Simulation summary

When C14H8CuF4N4O4 (P-1) is calculated with r2SCAN+rVV10 and HSE06, the highest polar LO phonon frequency is 3312 cm-1.

We ran r2SCAN and r2SCAN+rVV10 on trigonal Sr$_2$CaTe$_3$ (P-3m1, trigonal) and found that its highest polar LO phonon frequency is 213 cm-1.

We ran r2SCAN on SrLa3MgAlO8 (Amm2) and found that its highest polar LO phonon frequency is 751 cm-1.

When HfTi2S6 (P-31m) is calculated with r2SCAN and r2SCAN+rVV10, the highest polar LO phonon frequency is 377 cm-1.

We ran r2SCAN and r2SCAN+rVV10 on orthorhombic SiNF (Pmn2$_1$, orthorhombic) and found that its highest polar LO phonon frequency is 1159 cm-1.

We ran r2SCAN+rVV10 and HSE06 on Fe2SeS (P4mm) and found that its highest polar LO phonon frequency is 337 cm-1.

When löllingite (FeAs$_2$) is calculated with r2SCAN, the highest polar LO phonon frequency is 371 cm-1.

When orthorhombic InNbO$_4$ (Pnc2, orthorhombic) is calculated with r2SCAN, the highest polar LO phonon frequency is 809 cm-1.